According to r2SCAN meta-GGA, Sr$_2$Pt$_3$Si$_5$ [Ibam, #72] has a bulk modulus of 119 GPa.
At the EV93 level, CsK$_2$Ag$_3$C$_6$ [C2/m, #12] shows a hole eff. mass (directional harmonic avg.) of 1.153 m_e.
According to r2SCAN meta-GGA, SrRh$_6$As$_4$ [P-6m2, #187] has an EFG tensor eigenvalue V$_{zz}$ for Sr of -1.76 ×10²¹ V/m², an EFG asymmetry (Sr) of 0.00, an abs(C$_Q$) for Sr of 13.0 MHz and a highest-frequency Sr NQR line of 2.17 MHz.
According to r2SCAN+rVV10 with HSE06 band edges, a Mo(110) contact on Gd$_2$O$_3$(110) (remark: this method failed a lab check: a barrier's change between two metals on one substrate; 4f levels left out) has an electron injection barrier of 1.46 eV and a hole injection barrier of 3.93 eV.
According to r2SCAN with HSE06 band edges, Ga vacancy in Sr5Ga6O14 [P21/c] (site 4e at 0.39 0.06 0.21) (remark: further charges may be stable) has a N$_{unpaired}$ (q = +3) of 0.00, a N$_{unpaired}$ (q = +2) of 1, a N$_{unpaired}$ (q = +1) of 0.00, a N$_{unpaired}$ (q = -1) of 0.00 and a N$_{unpaired}$ (q = -3) of 0.00.
According to r2SCAN with spin–orbit coupling, MgFeIr$_2$ [P4/mmm, #123] has a spin magnetization of 0.88 T.
According to DD-RSH-CAM, the $\mathrm{V_{Se}}$ defect in YCuSe$_2$ [P2/m, #10] (Wyckoff 2n, x = 0.26, y = 0.5, z = 0.17) (remark: further charges may be stable) has a trap level E$_t$ − E$_v$ (0/2+) of 1.05 eV and a trap depth E$_c$ − E$_t$ (0/2+) of 0.83 eV.
According to r2SCAN meta-GGA, Pd7SnAs2Te2 [I4/mmm] has a D(E$_F$) of 0.32 per eV per atom.